Simulation summary

We ran r2SCAN+rVV10 on a-Te$_{76}$Sb$_{19}$Ge$_{5}$ (remark: a learned potential made the glass) and found that its gravimetric density is 5.803 g/cm3, its Young modulus is 20.983 GPa, its average CN is 2.583, its average distance between bonded atoms is 2.861 Å and its ΔE$_{f}$ is 0.044 eV per atom.

When a-Te$_{81}$Ge$_{19}$ is calculated with r2SCAN+rVV10 (remark: a learned potential made the glass), the specific mass is 5.50 g/cm3.

When Na$_{2}$Hg$_{7}$ (R$\bar{3}$m) (non-spin-polarized) is calculated with r2SCAN, the volumetric mass density is 10.79 g/cm3, the cohesion energy is 0.78 eV per atom and the Fermi-level density of states is 0.359 per eV per atom.

When a-Te$_{62}$As$_{26}$In$_{12}$ is calculated with r2SCAN+rVV10 (remark: a learned potential made the glass), the specific mass is 5.55 g/cm3.

We ran HSE06 on NdPaC$_{2}$ (I4$_{1}$/amd) and found that its volumetric mass density is 9.43 g/cm3 and its ΔE vs. competing phases is 62 meV per atom.

When CuGa$_{2}$AsTe$_{2}$ (Cm) is calculated with r2SCAN+rVV10, the volumetric mass density is 5.79 g/cm3, the ΔE vs. competing phases is 37 meV per atom and the cohesion energy is 3.37 eV per atom.

We ran r2SCAN+rVV10 on amorphous Ta67Ge24Ba9 oxide (remark: a learned potential made the glass) and found that its gravimetric density is 6.708 g/cm3, its Young modulus is 81.425 GPa, its average cation coordination number is 5.639, its average distance between bonded atoms is 2.068 Å and its ΔE$_{f}$ is -2.790 eV per atom.

We ran r2SCAN+U on Tl2NiGeO5 (P-1) and found that its volumetric mass density is 7.98 g/cm3 and its ΔE vs. competing phases is 64 meV per atom.

When Sr3N2 (Ia-3) is calculated with r2SCAN, the volumetric mass density is 4.20 g/cm3 and the cohesion energy is 3.65 eV per atom.

We ran r2SCAN on MgRhBi$_{2}$ (P$\bar{3}$m1) and found that its volumetric mass density is 9.45 g/cm3, its ΔE vs. competing phases is 11 meV per atom, its cohesion energy is 3.21 eV per atom and its Fermi-level density of states is 0.39 per eV per atom.

When a-S$_{32}$Te$_{29}$Ge$_{24}$As$_{15}$ is calculated with r2SCAN+rVV10 (remark: a learned potential made the glass), the specific mass is 4.23 g/cm3.

When Sc3Mg7N2 (R-3m) is calculated with r2SCAN, the volumetric mass density is 2.42 g/cm3, the ΔE vs. competing phases is 9 meV per atom, the cohesion energy is 3.53 eV per atom and the Fermi-level density of states is 0.33 per eV per atom.